{"compound": "Mg3GeN", "space_group": "Pm-3m", "system": "(310) surface", "method": "r²SCAN", "work function [eV]": 3.5}